crystal & symmetry & case & functional & remark & result \\
\hline
A15 V3Pt & Pm-3n & +2.4% biaxial strain in the (001) plane & MS-PBEl & - & average DOS within approximately ±0.2 eV of the Fermi level 1.365 states/eV per atom; strain energy per atom 20.79 meV atom⁻¹; mean in-plane normal stress in the tension-positive convention 9.890 GPa \\
MgSi2Se5 & C2/m & - & r2SCAN+rVV10 & - & mass per unit volume 3.87 g/cm^3; signed distance to the hull of all other phases (positive above) 46 meV atom⁻¹; E_coh 3.83 eV per atom \\
B2S2O9 & C2 & electrons & HSE06 + spin-orbit coupling & - & maximum PF/τ at 300 K 3.3 ×10¹⁰ W/(m K² s); maximum PF/τ at 600 K 8.7 ×10¹⁰ W/(m K² s); maximum PF/τ at 900 K 15 ×10¹⁰ W/(m K² s) \\
NdNbO₄(010) [C2/c] with an Ag(110) [Fm3̄m] overlayer & - & - & r2SCAN+rVV10 & this method failed a lab check: work of separation & separation work 0.640 J/m2 \\
In₄Rh₂Y₃ & P6̄, #174 & - & r2SCAN & - & average Bader volume per Y atom 16.3 Å3; average Bader volume per Rh atom 25.0 Å3; average Bader volume per In atom 25.7 Å3 \\
MoPbLi₂Cl₈ & P1̄, #2 & - & r2SCAN+U+rVV10 & - & CBM effective mass 5.70 m_e \\
Ca₃AgCs₄F₁₂ & Im3̄m, #229 & - & r2SCAN & - & magnetic moment per atom 0.00 μB/atom \\
NiC₄O₄·6H₂O & P2₁/c, #14 & - & r2SCAN+U+rVV10 & - & effective mass of holes in the [101] direction 1.2 m_e; hole eff. mass (25° from c) 9.3 m_e \\
In₈Au₃Ba₃ & C2/m, #12 & - & r2SCAN & - & heat of formation -0.54 eV per atom \\
V4Ir5Al & P4/mmm & - & r2SCAN & - & d ln M/d ln V 4.50; bulk modulus (K) 268 GPa \\
Zn₃PdBa & Pm3̄m, #221 & - & HSEsol & - & cell volume per atom 23.0 A^3/atom \\
FrAtCl₄ & C2/c, #15 & - & r2SCAN+rVV10 & - & At 6p PDOS per atom integrated over occupied states 3.8; Cl 3p PDOS per atom integrated over occupied states 5.5; Cl 3p-band center vs. VBM (occupied states) -1.91 eV \\
rhombohedral Bi2Se3 & R-3m & - & r2SCAN+rVV10 & - & average linear CTE at 1000 K 14.8 ppm/°C \\
monoclinic strontium chromate(VI) & - & - & r2SCAN + spin-orbit coupling & - & spin-orbit-induced spin splitting in the valence band 0.00 meV; valence-band spin-splitting coefficient α 0.00 eV Å; spin-orbit-induced spin splitting in the conduction band 0.00 meV; conduction-band spin-splitting coefficient α 0.00 eV Å \\
MgInGa4 & F-43m & - & r2SCAN & - & real dielectric function ε1(633 nm) -48; Im(ε) at 633 nm 19 \\
La₃Co₂C₂N₃ & I4/mmm, #139 & - & r2SCAN & - & real dielectric function ε1(633 nm) 9.0; Im(ε) at 633 nm 10 \\